DFT results

Lu2Ta3N4 (P63/mmc), compare: mixture by DFT (LDA) => band gap calculated within the local density approximation 0.00 eV